* SrLa3Zn2 (P4/mmm): PBEsol unit-cell volume (6 atoms) 185.1 Å³, volume per atom 30.85 Å³
* ScMgH4 (R-3m): r2SCAN unit-cell volume (hexagonal axes, Z = 3) 160.6 Å³
* SrFe2AsN (Cmcm): r2SCAN unit-cell volume (20 atoms) 311.0 Å³
* RbMgIrCl6 (P312): HSE06 unit-cell volume 258.5 Å³, number of formula units Z 1
* RhPt2Ag (R-3m): r2SCAN unit-cell volume (hexagonal axes) 183.7 Å³, number of atoms in the cell 12
* MgCu2SiS4 (I-42m): r2SCAN unit-cell volume (16 atoms) 297.3 Å³
* SrRh3O6 (Cmcm): r2SCAN unit-cell volume 552.8 Å³, number of formula units Z 4
* LaAgAsO (P4/nmm): r2SCAN unit-cell volume 158.6 Å³, number of atoms in the cell 8, volume per atom 19.82 Å³